First-principles data

Crystal  Symmetry  Method  Result
orthorhombic BiTa7P  Amm2  r2SCAN+rVV10  unit cell volume (Z = 2) 331.4 Å³
orthorhombic ordered Sr0.5Ca0.5Cl2  Cmmm  r2SCAN+SOC  conventional cell volume (12 atoms) 371.9 Å³
tetragonal TaScSr2O6  P4/mmm  WC  volume of the conventional unit cell (10 atoms) 131.3 Å³
tetragonal Zr2Hf2O  P4/mmm  SevenNet-0 (machine-learned potential)  cell volume V (5 atoms) 91.60 Å³